First-principles data

ZrW2/4H-SiC(000-1) contact; r2SCAN with HSE06 band edges (remark: this method failed its lab check); electron barrier: 1.51 eV; hole barrier: 1.63 eV
KNH2SO3 [No. 57], (100) facet, outermost layer K, subsurface N; r2SCAN; outer atoms move out from slab middle (K): -0.27 Å
amorphous MoAlYZr alloy (atomic ratio Mo:Al:Y:Zr = 40:23:20:17); r2SCAN (remark: a learned potential made the glass; this method failed its lab check); total thermal conductivity (100 K): 1.76 W/(m K); total thermal conductivity (150 K): 2.51 W/(m K); total thermal conductivity (200 K): 3.22 W/(m K); total thermal conductivity (250 K): 3.93 W/(m K); total thermal conductivity (400 K): 6.05 W/(m K); total thermal conductivity (500 K): 7.46 W/(m K)
hexagonal MoTe2(0001) covered by HoNiSb(110); r2SCAN+rVV10 with HSE06 band edges (remark: 4f levels left out); valence offset (film less substrate): 0.751 eV; conduction offset (film less substrate): -0.0437 eV
FeGe [No. 62]; r2SCAN; electrons per atom (filled shells, Fe 3d): 6.8; band centre from the Fermi level (filled shells, Fe 3d): -2.65 eV; electrons per atom (filled shells, Ge 4s): 1.5; band centre from the Fermi level (filled shells, Ge 4s): -9.00 eV; electrons per atom (filled shells, Ge 4p): 2.9; band centre from the Fermi level (filled shells, Ge 4p): -3.85 eV
CeOI2 [R3m]; r2SCAN+rVV10; field gradient Vzz (O): -2.06 ×10²¹ V/m²; field gradient's asymmetry (O): 0.00; quadrupole coupling size (O): 1.28 MHz; highest NQR line (O): 0.383 MHz
Ba3Ag4Al2 [No. 12]; r2SCAN; mean Bader charge (Ba): 1.21 e; mean Bader charge (Ag): -1.13 e; mean Bader charge (Al): 0.45 e
Y3Zn9In2 [No. 71]; r2SCAN; states at the Fermi level: 0.37 per eV per atom